Task: estimate the an independent-particle absorption spectrum (r2SCAN, shifted to HSE06's gap) result for Cu₂BeGeS₄ (I4̄2m, tetragonal) (gap: HSE06, wavelength: 589, thickness: 500).
Answer: theoretical offset of the absorption edge above Eg 0.12 eV, index of refraction n for 589 nm light 2.87 and birefringence Δn at 589 nm 0.220

Q: What does r²SCAN give for La₄ScPd₁₅ (P4/mmm, tetragonal)?
A: The theoretical electronic band gap is 0.00 eV.

Task: estimate the r²SCAN result for VNi₅Zn₂ (I4/mmm, tetragonal) (remark: metallic, and in good metals electrons carry most of the heat).
Answer: B/G 2.12, compressional wave velocity 6.06 km/s, shear wave velocity 3.26 km/s, Debye velocity 3.64 km/s, T_Debye 484 K and κL,min 1.4 W/mK

Q: What does r²SCAN give for Na₂CePaS₄ (P2/m, monoclinic)?
A: The Ce 5d PDOS at EF (states/eV/Ce atom) is 0.39, the Ce 4f PDOS at EF (states/eV/Ce atom) is 0.23, the Pa 6d PDOS at EF (states/eV/Pa atom) is 0.64, the Pa 5f PDOS at EF (states/eV/Pa atom) is 1.00 and the S 3p PDOS at EF (states/eV/S atom) is 0.044.

Q: What does r²SCAN give for LaMnGa4 (Pmma)?
A: The net spin moment is 0.00 μ_B/atom.

Q: What does r2SCAN with HSE06 band edges give for an In vacancy in InGeO₃ (P3̄1m, trigonal) (in the growth environment that most promotes this defect) (remark: further charges may be stable)?
A: The formation energy E_f of the defect with charge 0 for a Fermi level at the top of the valence band is 7.41 eV, the formation energy E_f of the defect with charge -1 for a Fermi level at the top of the valence band is 8.55 eV, the formation energy E_f of the defect with charge -2 for a Fermi level at the top of the valence band is 10.48 eV and the formation energy E_f of the defect with charge -3 for a Fermi level at the top of the valence band is 11.49 eV.

Task: estimate the r²SCAN result for Sr2SnO4 (Pbam).
Answer: average phonon frequency of the Sr atoms 156 1/cm, average phonon frequency of the Sn atoms 194 1/cm and average phonon frequency of the O atoms 389 1/cm

Q: What does r²SCAN give for NaSCN (Pnma)?
A: The F_vib including zero-point energy at 50 K is 77 meV/atom, the F_vib including zero-point energy at 100 K is 73 meV/atom, the F_vib including zero-point energy at 200 K is 58 meV/atom, the F_vib including zero-point energy at 298 K is 34 meV/atom, the F_vib including zero-point energy at 600 K is -76 meV/atom and the F_vib including zero-point energy at 1000 K is -274 meV/atom.